Q: What does GGA-PBEsol give for trigonal Ta3Fe3BiSb2 [No. 156]?
A: The conventional cell volume (Z = 1) is 156.1 Å³.

Task: estimate the B3PW91 result for tetragonal Ca2PtH4 [No. 139].
Answer: conventional cell volume (Z = 2) 173.7 Å³

Task: estimate the GGA-PBEsol result for Pb5S4Te [I4/m].
Answer: conventional cell volume 543.2 Å³, number of formula units Z 2 and volume per atom 27.16 Å³

Task: estimate the MACE-MPA-0 (machine-learned potential) result for AgNaO [P4/nmm].
Answer: conventional cell volume (6 atoms) 92.64 Å³ and volume per atom 15.44 Å³

Task: estimate the r²SCAN result for hexagonal MgPt2Ge [No. 194].
Answer: conventional cell volume (8 atoms) 133.0 Å³

Q: What does r²SCAN give for orthorhombic Pb3PoO4Br2 [No. 38]?
A: The conventional cell volume (20 atoms) is 422.4 Å³.

Q: What does r²SCAN-L give for tetragonal Al5N4Sb [No. 119]?
A: The conventional cell volume is 269.3 Å³, the number of atoms in the cell is 20 and the volume per atom is 13.46 Å³.

Task: estimate the r²SCAN+rVV10 result for KH2PO4 [I4cm].
Answer: conventional cell volume 400.6 Å³ and number of atoms in the cell 32

Q: What does GGA-PBE give for GdAlO3 [R-3c]?
A: The conventional cell volume (hexagonal axes) is 317.1 Å³ and the number of formula units Z is 6.

Q: What does GGA-PBEsol give for rhombohedral Hf3ZrCN2 [No. 160]?
A: The conventional cell volume (hexagonal axes) is 281.3 Å³ and the number of atoms in the cell is 21.

Q: What does HSE give for triclinic TlPS2Se2 [No. 1]?
A: The conventional cell volume (Z = 1) is 168.5 Å³.

Task: estimate the PET-OMat-S+D3(BJ) (machine-learned potential) result for AlInGaSe2S [Cm].
Answer: conventional cell volume 599.7 Å³ and number of atoms in the cell 24

Task: estimate the MS-B86bl result for rhombohedral In2B5N6P [No. 160].
Answer: conventional cell volume (hexagonal axes) 392.7 Å³ and number of atoms in the cell 42

Q: What does rev-vdW-DF2 give for tetragonal Pb2Si3Ge5 [No. 119]?
A: The conventional cell volume is 524.4 Å³ and the number of formula units Z is 2.

Task: estimate the rVV10 result for Heusler Ni2HfAl.
Answer: conventional cell volume (16 atoms) 228.6 Å³

Task: estimate the GGA-PBEsol result for rhombohedral bismuth.
Answer: conventional cell volume (hexagonal axes) 206.5 Å³ and number of atoms in the cell 6